Simulation summary

Calculations on I4/mmm SrGa4(112) on I4/mmm Sr2ZnN2(001) with r2SCAN+rVV10 (remark: this method failed a lab check: work of separation) yield a work of separation of 0.88 J/m².

Calculations on Pb$_2$KBr$_5$ (space group I4/mcm, tetragonal) with r2SCAN+rVV10 yield a field gradient Vzz (K) of 0.185 ×10²¹ V/m², a field gradient's asymmetry (K) of 0.00, a quadrupole coupling size (K) of 0.270 MHz, a highest NQR line (K) of 0.135 MHz, a field gradient Vzz (Pb) of 15.1 ×10²¹ V/m² and a field gradient's asymmetry (Pb) of 0.67.

Calculations on MnSr$_2$O$_3$ (space group Immm, orthorhombic) with r2SCAN yield a lowest optical phonon at the zone centre (negative if imaginary) of 125.0 cm⁻¹.

With r2SCAN+rVV10, we obtain for a-Al$_{0.56}$Lu$_{0.33}$Si$_{0.11}$O$_x$ (remark: a learned potential made the glass) a mean Born charge (Al) of 2.72 e, a mean Born charge (Lu) of 3.50 e, a mean Born charge (O) of -1.95 e and a mean Born charge (Si) of 3.21 e.